Simulation summary

MgNi$_{6}$ZnN$_{2}$ (space group Fm$\bar{3}$m) by r²SCAN → conventional cell volume 422.0 Å³, number of formula units Z 4
TaVN$_{2}$ (space group P$\bar{6}$) by PET-OMat-S (machine-learned potential) → conventional cell volume 126.2 Å³, number of formula units Z 3
WPd$_{3}$ (space group P6$_{3}$/mmc) by BEEF-vdW → conventional cell volume 123.7 Å³, number of atoms in the cell 8, volume per atom 15.46 Å³
SrTiGeO5 (space group P21/c) by rigid-ion Morse (force field) (remark: doubtful) → conventional cell volume 418.5 Å³, number of atoms in the cell 32